Simulation summary

ScRhPtSn [I-4m2, No. 119] by PBEsol+DMFT -> computed band-gap energy 0.0 eV